First-principles data

Formula  Symmetry  Functional  HSE06 adsorption energy of Cl [eV]
TiNb2C2(1 1 -1)  C2/c, No. 15  the study of adsorption in HSE06 (starting from r2SCAN's structures)  -2.92